* TaN (P-62m): PBE unit cell volume (Z = 3) 69.28 Å³
* CuNb11 (Immm, no. 71): r²SCAN volume of the conventional unit cell 420.9 Å³, number of atoms in the cell 24
* ZnMoO4 (I41/a): r²SCAN cell volume (24 atoms) 269.7 Å³
* Ga2TeS2 (Cc, no. 9): r²SCAN unit cell volume (20 atoms) 500.6 Å³
* dilithium oxide (Li2O) (P42/mnm, no. 136): r²SCAN+D3(BJ)-ATM unit cell volume 54.99 Å³, number of formula units Z 2, volume per atom 9.165 Å³
* K2GeTe4 (P21/c, no. 14): r²SCAN+rVV10 volume of the conventional unit cell 1027 Å³, number of formula units Z 4
* Ba2ScMoO6 (Fm-3m): MS-PBEl unit cell volume 558.2 Å³, number of atoms in the cell 40
* MoZrP (P-62m, no. 189): AM05 volume of the conventional unit cell (9 atoms) 139.7 Å³
* Mg2SnSiO6 (R3): PBE unit cell volume (hexagonal axes) 308.7 Å³, number of atoms in the cell 30, volume per atom 10.29 Å³
* TiAl3-type InPd3 (I4/mmm, no. 139): r²SCAN+SOC unit cell volume (Z = 2) 127.8 Å³
* In4AsP3 (Cm): SevenNet-0 (machine-learned potential) cell volume (16 atoms) 431.8 Å³, volume per atom 26.99 Å³
* CuC2O2N2H10Cl2 (P-1, no. 2): r²SCAN+rVV10 unit cell volume (19 atoms) 174.4 Å³
* Al2MgSiC3 (P63mc, no. 186): r²SCAN cell volume (14 atoms) 154.0 Å³
* mercury(II) telluride (HgTe) (F-43m, no. 216): LDA unit cell volume 268.9 Å³, number of formula units Z 4
* L12 Pt3Mn (Pm-3m, no. 221): r²SCAN+rVV10 conventional cell volume 59.37 Å³, number of formula units Z 1
* Mg2LaAsS5 (P-1, no. 2): r²SCAN+rVV10 cell volume (72 atoms) 1490 Å³, volume per atom 20.69 Å³